InAu2SnBi (C2/m) was studied in r2SCAN, where its lattice parameter a equals 13.88 angstrom, its b equals 4.481 angstrom, its length of lattice vector c equals 10.34 angstrom, its ρ equals 10.97 g/cc, its mean distance to the closest neighbouring atom equals 2.827 angstrom and its β (conventional cell) equals 128.1 deg.